pseudo-scheelite ReCsO$_{4}$, (101)-oriented surface, terminated by O over O, Re, O, ReO$_{2}$, 2 O and Cs, from the bulk band edges
functional: HSE06 hybrid DFT
CBM depth below vacuum: 3.6 eV

orthorhombic C$_{3}$H$_{6}$KO$_{7}$P (P2$_{1}$2$_{1}$2$_{1}$), (100)-oriented surface, terminated by KHO (out of KHO$_{2}$) over HO, HO (out of HC$_{2}$O), half a layer of O, P, 2 C (out of HC$_{2}$O), O, H, O (out of KHO$_{2}$) and H$_{2}$C, from the bulk band edges
functional: r²SCAN+rVV10
CBM depth below vacuum: 0.3 eV

trigonal PbMnTeO$_{6}$ (P312), (11$\bar{2}$0)-oriented surface, 10.2 Å film
functional: HSE06 hybrid DFT
remark: not the ground state
CBM depth below vacuum: 4.9 eV

Y2ScCrS6 (P21/c), (111) surface, ending in S over 3 S, from the bulk band edges
functional: r2SCAN meta-GGA
CBM depth below vacuum: 4.7 eV

monoclinic V$_{2}$MnO$_{6}$, (001)-oriented surface, terminated by O over V, from the bulk band edges
functional: HSE06 hybrid DFT
CBM depth below vacuum: 4.1 eV

triclinic ZrCa$_{4}$N$_{4}$ (P$\bar{1}$), (2$\bar{2}$1)-oriented surface, terminated by CaN (out of ZrCa4N4) over Ca3ZrN3 (out of ZrCa4N4) and ZrCa4N4, from the bulk band edges
functional: r2SCAN meta-GGA
CBM depth below vacuum: 1.4 eV

orthorhombic Sc$_{2}$GeS$_{4}$ (Pnma), (102)-oriented surface, terminated by Ge over 2 S, from the bulk band edges
functional: r2SCAN meta-GGA
CBM depth below vacuum: 4.6 eV

monoclinic WY$_{2}$O$_{6}$ (P2/c), (013)-oriented surface, terminated by half a layer of O over O, from the bulk band edges
functional: r2SCAN meta-GGA
CBM depth below vacuum: 3.3 eV

orthorhombic ordered Sn$_{0.5}$Ge$_{0.5}$O$_{2}$ (Cmmm), (010)-oriented surface, terminated by O over SnGeO$_{2}$, from the bulk band edges
functional: r2SCAN meta-GGA
CBM depth below vacuum: 6.2 eV

hexagonal CrKO$_{2}$ (P6$_{3}$/mmc), (11$\bar{2}$0)-oriented surface, 4.6 Å film
functional: HSE06 hybrid DFT
remark: not the ground state
CBM depth below vacuum: 1.2 eV

rhombohedral Ga$_{4}$HgP$_{4}$Se (R3m), (11$\bar{2}$0)-oriented surface, terminated by Ga4HgP4Se over Ga4HgP4Se, from the bulk band edges
functional: HSE06 hybrid DFT
CBM depth below vacuum: 3.8 eV

rhombohedral CBiO$_{3}$ (R$\bar{3}$m), two-dimensional crystal, 2 layers
functional: r²SCAN+D3(BJ)
CBM depth below vacuum: 3.0 eV